Calculated properties

DFT (r2SCAN) gives CrNi2Rh (space group P4/mmm) (remark: doubtful) a conventional cell volume of 47.95 Å³ and a number of atoms in the cell of 4.
MACE-MPA-0+D3(BJ) (machine-learned potential) predicts that In2PAs (space group R3m) has a conventional cell volume (hexagonal axes) of 326.8 Å³ and a number of atoms in the cell of 12.
DFT-LDA predicts that PbCs2Se2O8 (space group R-3m) has a conventional cell volume (hexagonal axes) of 656.9 Å³ and a number of atoms in the cell of 39.
SevenNet-0 (machine-learned potential) gives FeMnB8 (space group P2/m) a conventional cell volume of 72.06 Å³, a number of atoms in the cell of 10 and a volume per atom of 7.207 Å³.
DFT (r2SCAN) gives Ca3LaMg4 (space group P4/mmm) a conventional cell volume of 252.1 Å³ and a number of formula units Z of 1.
r²SCAN+rVV10 predicts that NbIn3P2Cl2 (space group Fmm2) has a conventional cell volume of 783.3 Å³ and a number of atoms in the cell of 32.
rev-vdW-DF2 gives Sb2SSe2 (space group C2/m) a conventional cell volume (10 atoms) of 268.2 Å³.
DFT (r2SCAN) gives HoZn (space group Pm-3m) a conventional cell volume of 43.86 Å³ and a number of atoms in the cell of 2.
PET-OMAD-S (machine-learned potential) gives Sc2SbTe (space group P4/mmm) a conventional cell volume (Z = 1) of 97.49 Å³ and a volume per atom of 24.37 Å³.
DFT (r2SCAN) gives Tl2Li2SeS3 (space group C2) a conventional cell volume of 393.6 Å³ and a number of formula units Z of 2.
DFT (PBEsol) gives Mn11V3Nb4 (space group P-3m1) a conventional cell volume (Z = 1) of 224.3 Å³.
r²SCAN+rVV10 predicts that VMnTe4 (space group P2/m) has a conventional cell volume (Z = 1) of 157.6 Å³.
r²SCAN+rVV10 predicts that chalcopyrite lithium indium telluride has a conventional cell volume of 522.6 Å³ and a number of atoms in the cell of 16.
r²SCAN+rVV10 predicts that RhRbS2 (space group R-3m) has a conventional cell volume (hexagonal axes, Z = 3) of 249.0 Å³.
PET-OMat-S (machine-learned potential) gives L12 Pd3Fe a conventional cell volume of 58.76 Å³ and a number of formula units Z of 1.
DFT (PBEsol) predicts that Ga4Cu2VZr (space group P4mm) has a conventional cell volume (Z = 1) of 119.0 Å³.